Calculated properties

Formula, Space group, Method, Remark, Result
K2CuF4, Cmce, r2SCAN+U, -, theoretical minimum direct band gap 3.01 eV
KAg2ReBr8, P-1, HSE06, -, theoretical minimum direct band gap 0.54 eV
Ba8MgMn3O12, Pm, r2SCAN+U, -, theoretical minimum direct band gap 2.29 eV
Nd2Zn2SbAsO2, P2/m, HSE06, 4f levels left out, theoretical minimum direct band gap 1.17 eV
orthorhombic DyTmAg2Te4, "Cmm2, no. 35", r2SCAN+rVV10, 4f levels left out, theoretical minimum direct band gap 1.07 eV; bandgap calculated with spin–orbit coupling (SOC) 0.97 eV; theoretical min. direct gap (incl. SOC) 1.00 eV
monoclinic PbBiO(AsO4), "C2/m, no. 12", GW (G0W0@r2SCAN), -, theoretical minimum direct band gap 4.36 eV; quasiparticle residue at the top of the valence band 0.77; spectral weight of the quasiparticle peak at the CBM 0.83; bandgap calculated with spin–orbit coupling (SOC) 4.11 eV; theoretical min. direct gap (incl. SOC) 4.14 eV
rhombohedral Na4H3Cl, "R-3m, no. 166", r2SCAN, -, theoretical minimum direct band gap 4.56 eV
trigonal NaPtPuO6, "P-31c, no. 163", HSE06, -, theoretical minimum direct band gap 2.14 eV
triclinic Cu2InAlSe3S, "P1, no. 1", HSE06, -, theoretical minimum direct band gap 1.59 eV; bandgap calculated with spin–orbit coupling (SOC) 1.58 eV
orthorhombic RbSrScF6, "Imma, no. 74", HSE06, -, theoretical minimum direct band gap 8.33 eV; bandgap calculated with spin–orbit coupling (SOC) 8.32 eV
Li2NpGeSe4, P2/m, HSE06, -, theoretical minimum direct band gap 1.03 eV
NaAgF2, P3m1, HSE06, -, theoretical minimum direct band gap 3.99 eV; bandgap calculated with spin–orbit coupling (SOC) 3.29 eV
monoclinic K4PdPtAs4, "C2/m, no. 12", HSE06, -, theoretical minimum direct band gap 1.24 eV; bandgap calculated with spin–orbit coupling (SOC) 1.19 eV
tetragonal RbAc5Te8, "I-4, no. 82", r2SCAN+rVV10, -, theoretical minimum direct band gap 1.87 eV; bandgap calculated with spin–orbit coupling (SOC) 1.57 eV
orthorhombic CuSbS, "Pnma, no. 62", HSE06, -, theoretical minimum direct band gap 0.65 eV; bandgap calculated with spin–orbit coupling (SOC) 0.53 eV
triclinic PdCm4O7, "P-1, no. 2", r2SCAN, -, theoretical minimum direct band gap 0.76 eV
monoclinic Cs3Ac2NpSe6, "C2/m, no. 12", HSE06, -, theoretical minimum direct band gap 2.34 eV
K2NaBP2, C2/m, HSE06, -, theoretical minimum direct band gap 2.69 eV; bandgap calculated with spin–orbit coupling (SOC) 2.54 eV
SrBiO3, R-3, r2SCAN, -, theoretical minimum direct band gap 1.51 eV; bandgap calculated with spin–orbit coupling (SOC) 0.78 eV
hexagonal AgNbS2, "P6_3/mmc, no. 194", HSE06, -, theoretical minimum direct band gap 0.99 eV; bandgap calculated with spin–orbit coupling (SOC) 0.00 eV
K2NaNbSe4, I-42m, HSE06, -, theoretical minimum direct band gap 2.29 eV; bandgap calculated with spin–orbit coupling (SOC) 2.23 eV
tetragonal AgZn2GaSe4, "I-42m, no. 121", HSE06, -, theoretical minimum direct band gap 1.84 eV; bandgap calculated with spin–orbit coupling (SOC) 1.74 eV
C16H16BrNO3, P-1, r2SCAN+rVV10, -, theoretical minimum direct band gap 2.76 eV
monoclinic KFeMo2O8, "C2/c, no. 15", r2SCAN+U, -, theoretical minimum direct band gap 2.94 eV